Calculated properties

Within HSE06+SOC, the interface of InxAl1−xP (x = 0.625) with InxAl1−xP (x = 0.3125), coherently strained to (001)-oriented In0.625Al0.375P is found to have a hole barrier from the first layer into the second of 0.0253 eV and a calculated second layer's gap of 1.94 eV.
Within HSE06, a (011)-oriented surface of KPO3NH3 (monopotassium phosphoramidate) [#14] (O termination above OH, from the bulk band edges) is found to have a surface electron affinity of 0.5 eV.